| formula | symmetry | method | remark | result |
|---|---|---|---|---|
| KPtF6 | R-3 | SevenNet-l3i5 (machine-learned potential) | - | unit cell volume (hexagonal axes, Z = 3) 369.5 Å³; volume per atom 15.39 Å³ |
| FeAlO3 | R3c | r2SCAN+U | - | cell volume V (hexagonal axes, 30 atoms) 278.1 Å³ |
| ZnHg3Se4 | P-43m | Stillinger-Weber (force field) | - | unit cell volume 213.9 Å³; number of formula units Z 1 |
| LiIn2BiSeS | Imm2 | GGA-PBEsol | - | volume of the unit cell 336.4 Å³; number of atoms in the cell 12 |
| Na3CoFeO5 | C2 | r²SCAN | - | unit-cell volume (40 atoms) 541.2 Å³ |
| Cu27Pb2Sn24Sb4 | C2/m | r²SCAN | - | unit cell volume 2222 Å³; number of formula units Z 2 |
| Mg2GeO4 | P-3m1 | r2SCAN-L | - | cell volume (14 atoms) 153.1 Å³; volume per atom 10.93 Å³ |
| La5ZnGe3 | P63/mcm | r²SCAN | - | cell volume V (Z = 2) 503.3 Å³ |
| AgTe3 | Im-3m | r2SCAN+rVV10 | - | unit-cell volume (8 atoms) 224.2 Å³ |
| LaGaSi | I41md | r2SCAN+rVV10 | - | cell volume (Z = 4) 266.3 Å³ |
| NaCl-type AgI | - | MACE-MPA-0 (machine-learned potential) | - | unit cell volume (Z = 4) 234.2 Å³ |
| Mg2BeZn2Te5 | I-4m2 | HSE | - | cell volume V (Z = 2) 585.7 Å³ |
| PbSn4S5 | I4/mmm | GGA-PBEsol | - | conventional cell volume 480.9 Å³; number of atoms in the cell 20 |
| Pd6Ag5S | Immm | r²SCAN | - | unit cell volume 380.6 Å³; number of atoms in the cell 24; volume per atom 15.86 Å³ |
| Mn3Sn | Fm-3m | MACE-MPA-0 (machine-learned potential) | not the ground state | unit cell volume (Z = 4) 227.8 Å³; volume per atom 14.24 Å³ |
| inverse spinel CoFe2O4 | Imma | r2SCAN+rVV10 | - | unit cell volume (28 atoms) 285.3 Å³; volume per atom 10.19 Å³ |
| WMo | P42/mmc | r2SCAN+SOC | - | unit cell volume 128.2 Å³; number of atoms in the cell 8 |
| Co2Pt4Ni3 | C2/m | EAM (force field) | - | unit cell volume 224.5 Å³; number of formula units Z 2 |
| AuSbS | Pnma | r2SCAN+rVV10 | - | cell volume (12 atoms) 309.8 Å³ |
| Ga2InP2As | Pmm2 | r²SCAN | - | cell volume (Z = 2) 273.8 Å³ |
| BaAuZn2 | R-3m | GGA-PBEsol | - | unit-cell volume (hexagonal axes, 12 atoms) 289.9 Å³ |
| Pb2SeTe | R-3m | PET-MAD-S 1.6 (machine-learned potential) | - | unit cell volume (hexagonal axes) 388.6 Å³; number of formula units Z 3 |
| NaBiS2 | P4/mmm | r²SCAN | - | conventional cell volume (4 atoms) 91.14 Å³; volume per atom 22.79 Å³ |
| Sc2PtCu2 | I4/mmm | HSE | - | cell volume 162.6 Å³; number of formula units Z 2 |